formula & symmetry & theory & result & experiment \\
\hline
Ba8In2Ge & C2/m & r2SCAN & distance to the convex hull 30 meV atom⁻¹; cohesive energy per atom 2.67 eV/atom; N(E$_F$) 0.36 per eV per atom; γ$_{band}$ 9.3 mJ/(mol K²); ρ$_{calc}$ 4.67 g/cm^3 & - \\
trigonal As$_2$MnV & P$\bar{3}$m1 & r2SCAN & distance to the convex hull 22 meV atom⁻¹; cohesive energy per atom 3.94 eV/atom; N(E$_F$) 0.36 per eV per atom; γ$_{band}$ 3.36 mJ/(mol K²); ρ$_{calc}$ 6.37 g/cm^3 & - \\
monoclinic Ba$_8$N$_2$Pd & C2/m & r²SCAN+rVV10 & distance to the convex hull 51 meV atom⁻¹; cohesive energy per atom 3.31 eV/atom; N(E$_F$) 0.47 per eV per atom; γ$_{band}$ 12.2 mJ/(mol K²); ρ$_{calc}$ 3.69 g/cm^3 & - \\
tetragonal Cr$_4$VW$_5$ & P4/mmm & r2SCAN & distance to the convex hull 136 meV atom⁻¹; cohesive energy per atom 5.75 eV/atom; N(E$_F$) 0.53 per eV per atom; γ$_{band}$ 12.4 mJ/(mol K²); ρ$_{calc}$ 14.17 g/cm^3; spin-orbit-corrected formation energy per atom 0.101 eV/atom & - \\
Ba2In3Al4Sn & P-4m2 & r2SCAN & distance to the convex hull 42 meV atom⁻¹; cohesive energy per atom 3.26 eV/atom; N(E$_F$) 0.23 per eV per atom; γ$_{band}$ 5.4 mJ/(mol K²); ρ$_{calc}$ 5.22 g/cm^3; spin-orbit-corrected formation energy per atom -0.370 eV/atom & - \\
cubic AuBa$_3$Sr & Pm$\bar{3}$m & r2SCAN & distance to the convex hull 24 meV atom⁻¹; cohesive energy per atom 2.60 eV/atom; N(E$_F$) 0.68 per eV per atom; γ$_{band}$ 8.00 mJ/(mol K²); ρ$_{calc}$ 4.17 g/cm^3; spin-orbit-corrected formation energy per atom -0.333 eV/atom & - \\
orthorhombic Ge$_3$Pd$_2$Sr$_2$ & Cmcm & r2SCAN & distance to the convex hull 95 meV atom⁻¹; cohesive energy per atom 4.01 eV/atom; N(E$_F$) 0.43 per eV per atom; γ$_{band}$ 7.07 mJ/(mol K²); ρ$_{calc}$ 6.68 g/cm^3 & - \\
monoclinic AsO$_2$V & C2/m & r²SCAN+U & distance to the convex hull 218 meV atom⁻¹; N(E$_F$) 0.24 per eV per atom; γ$_{band}$ 2.24 mJ/(mol K²); ρ$_{calc}$ 5.33 g/cm^3 & - \\
orthorhombic InMgScZr & Pmmm & r2SCAN & distance to the convex hull 19 meV atom⁻¹; cohesive energy per atom 3.76 eV/atom; N(E$_F$) 0.47 per eV per atom; γ$_{band}$ 4.40 mJ/(mol K²); ρ$_{calc}$ 5.14 g/cm^3 & - \\
rhombohedral Al$_{12}$LaMg$_{16}$ & R3m & r2SCAN & distance to the convex hull 18 meV atom⁻¹; cohesive energy per atom 2.63 eV/atom; N(E$_F$) 0.30 per eV per atom; γ$_{band}$ 20.6 mJ/(mol K²); ρ$_{calc}$ 2.41 g/cm^3 & - \\
LaRhPtP & P4/nmm & r2SCAN & distance to the convex hull 107 meV atom⁻¹; cohesive energy per atom 5.77 eV/atom; N(E$_F$) 0.55 per eV per atom; γ$_{band}$ 5.20 mJ/(mol K²); ρ$_{calc}$ 10.11 g/cm^3; spin-orbit-corrected formation energy per atom -1.134 eV/atom & - \\
A-site-ordered perovskite Cu$_3$Mn$_4$O$_{12}$Y & Im$\bar{3}$ & r²SCAN+U & distance to the convex hull 5 meV atom⁻¹; N(E$_F$) 0.14 per eV per atom; γ$_{band}$ 6.8 mJ/(mol K²); ρ$_{calc}$ 6.00 g/cm^3 & - \\
tetragonal AuBi$_2$O$_5$ & P4/ncc & r2SCAN & distance to the convex hull 27 meV atom⁻¹; cohesive energy per atom 3.65 eV/atom; N(E$_F$) 0.44 per eV per atom; γ$_{band}$ 8.24 mJ/(mol K²); ρ$_{calc}$ 10.65 g/cm^3; spin-orbit-corrected formation energy per atom -0.763 eV/atom & - \\
tetragonal Mg$_2$SrY & P4/mmm & r2SCAN & distance to the convex hull 35 meV atom⁻¹; cohesive energy per atom 2.40 eV/atom; N(E$_F$) 0.85 per eV per atom; γ$_{band}$ 8.00 mJ/(mol K²); ρ$_{calc}$ 2.93 g/cm^3 & - \\
tetragonal PtSb$_4$U$_2$ & P$\bar{4}$m2 & r²SCAN+rVV10 & distance to the convex hull 0.0 meV atom⁻¹; cohesive energy per atom 4.83 eV/atom; N(E$_F$) 0.42 per eV per atom; γ$_{band}$ 7.00 mJ/(mol K²); ρ$_{calc}$ 10.66 g/cm^3; spin-orbit-corrected formation energy per atom -0.642 eV/atom & - \\
trigonal In$_2$Ni$_2$Zn & P$\bar{3}$m1 & r2SCAN & distance to the convex hull 20 meV atom⁻¹; cohesive energy per atom 3.32 eV/atom; N(E$_F$) 0.38 per eV per atom; γ$_{band}$ 4.45 mJ/(mol K²); ρ$_{calc}$ 8.51 g/cm^3 & - \\
rhombohedral CaLaTe$_2$ & R$\bar{3}$m & r²SCAN+rVV10 & distance to the convex hull 40 meV atom⁻¹; cohesive energy per atom 4.71 eV/atom; N(E$_F$) 0.47 per eV per atom; γ$_{band}$ 4.40 mJ/(mol K²); ρ$_{calc}$ 5.52 g/cm^3; spin-orbit-corrected formation energy per atom -1.837 eV/atom & - \\
W3Cr5 & Amm2 & r2SCAN & distance to the convex hull 163 meV atom⁻¹; cohesive energy per atom 5.00 eV/atom; N(E$_F$) 0.21 per eV per atom; γ$_{band}$ 4.00 mJ/(mol K²); ρ$_{calc}$ 12.14 g/cm^3; spin-orbit-corrected formation energy per atom 0.171 eV/atom & - \\
orthorhombic AlTi$_4$Zn$_3$ & Pmmm & r2SCAN & distance to the convex hull 0.0 meV atom⁻¹; cohesive energy per atom 3.65 eV/atom; N(E$_F$) 0.46 per eV per atom; γ$_{band}$ 8.56 mJ/(mol K²); ρ$_{calc}$ 5.53 g/cm^3 & - \\
orthorhombic MoTaW & Fmm2 & r2SCAN & distance to the convex hull 83 meV atom⁻¹; cohesive energy per atom 7.26 eV/atom; N(E$_F$) 0.45 per eV per atom; γ$_{band}$ 3.21 mJ/(mol K²); ρ$_{calc}$ 15.55 g/cm^3; spin-orbit-corrected formation energy per atom -0.079 eV/atom & - \\
orthorhombic SnTe$_3$Y$_4$ & Cmmm & r²SCAN+rVV10 & distance to the convex hull 4 meV atom⁻¹; cohesive energy per atom 5.00 eV/atom; N(E$_F$) 0.36 per eV per atom; γ$_{band}$ 6.72 mJ/(mol K²); ρ$_{calc}$ 6.06 g/cm^3; spin-orbit-corrected formation energy per atom -1.455 eV/atom & - \\
L10 PdZn & P4/mmm & r2SCAN & distance to the convex hull 9 meV atom⁻¹; cohesive energy per atom 3.37 eV/atom; N(E$_F$) 0.29 per eV per atom; γ$_{band}$ 1.36 mJ/(mol K²); ρ$_{calc}$ 10.24 g/cm^3 & - \\
Mg13Al14 & Im-3m & r2SCAN & distance to the convex hull 101 meV atom⁻¹; cohesive energy per atom 2.60 eV/atom; N(E$_F$) 0.35 per eV per atom; γ$_{band}$ 22.1 mJ/(mol K²); ρ$_{calc}$ 2.24 g/cm^3 & - \\
hexagonal Au$_5$Rb & P6/mmm & r2SCAN & distance to the convex hull 0.0 meV atom⁻¹; cohesive energy per atom 3.19 eV/atom; N(E$_F$) 0.22 per eV per atom; γ$_{band}$ 3.12 mJ/(mol K²); ρ$_{calc}$ 13.47 g/cm^3; spin-orbit-corrected formation energy per atom -0.209 eV/atom & - \\
hexagonal C$_2$InMgTi$_4$ & P$\bar{6}$m2 & r2SCAN & distance to the convex hull 21 meV atom⁻¹; cohesive energy per atom 5.42 eV/atom; N(E$_F$) 0.45 per eV per atom; γ$_{band}$ 8.56 mJ/(mol K²); ρ$_{calc}$ 4.82 g/cm^3 & - \\
hexagonal Ir$_3$Y$_5$ & P6$_3$/mcm & r2SCAN & distance to the convex hull 49 meV atom⁻¹; cohesive energy per atom 6.03 eV/atom; N(E$_F$) 0.59 per eV per atom; γ$_{band}$ 11.12 mJ/(mol K²); ρ$_{calc}$ 9.07 g/cm^3; spin-orbit-corrected formation energy per atom -0.763 eV/atom & - \\
orthorhombic Ag$_4$Au$_8$In & Pmm2 & r2SCAN & distance to the convex hull 66 meV atom⁻¹; cohesive energy per atom 3.21 eV/atom; N(E$_F$) 0.27 per eV per atom; γ$_{band}$ 8.3 mJ/(mol K²); ρ$_{calc}$ 14.56 g/cm^3; spin-orbit-corrected formation energy per atom -0.032 eV/atom & - \\
rhombohedral O$_6$RuTl$_6$ & R$\bar{3}$ & r2SCAN & distance to the convex hull 0.0 meV atom⁻¹; cohesive energy per atom 3.59 eV/atom; N(E$_F$) 0.18 per eV per atom; γ$_{band}$ 5.5 mJ/(mol K²); ρ$_{calc}$ 10 g/cm^3; spin-orbit-corrected formation energy per atom -0.778 eV/atom & - \\
L10 silver antimony telluride (AgSbTe2) & - & r²SCAN+rVV10 & distance to the convex hull 67 meV atom⁻¹; cohesive energy per atom 2.79 eV/atom; N(E$_F$) 0.35 per eV per atom; γ$_{band}$ 3.32 mJ/(mol K²); ρ$_{calc}$ 7.26 g/cm^3; spin-orbit-corrected formation energy per atom -0.039 eV/atom & AgSbTe2 (Fm-3m): density 7.12 g/cm³ (composition may be Ag19Sb29Te52), formation enthalpy -44.5 kJ/mol, or -0.115 eV/atom (298 K, EMF) \\
Pt6AgAuB2 & P6/mmm & r2SCAN & distance to the convex hull 24 meV atom⁻¹; cohesive energy per atom 5.49 eV/atom; N(E$_F$) 0.35 per eV per atom; γ$_{band}$ 8.2 mJ/(mol K²); ρ$_{calc}$ 16.95 g/cm^3; spin-orbit-corrected formation energy per atom -0.182 eV/atom & - \\
orthorhombic Ba$_4$CuPd$_3$ & Pmm2 & r2SCAN & distance to the convex hull 19 meV atom⁻¹; cohesive energy per atom 3.49 eV/atom; N(E$_F$) 0.44 per eV per atom; γ$_{band}$ 8.40 mJ/(mol K²); ρ$_{calc}$ 6.21 g/cm^3 & - \\
orthorhombic AlCo$_3$Fe$_2$ & Cmmm & r2SCAN & distance to the convex hull 16 meV atom⁻¹; cohesive energy per atom 4.84 eV/atom; N(E$_F$) 0.17 per eV per atom; γ$_{band}$ 2.46 mJ/(mol K²); ρ$_{calc}$ 7.64 g/cm^3 & - \\